Simulation summary

compound	space group	method	density of states within about 0.4 eV of the Fermi level [states/eV per atom]	spin polarisation near the Fermi level [%]	shear modulus (Hill average) [GPa]	Young's modulus (Hill average) [GPa]	elastic constant C11 [GPa]	elastic constant C12 [GPa]
Hf2SnV2Te10	P-3m1	rVV10	0.651	45.32	11.67	31.08	56.44	30.58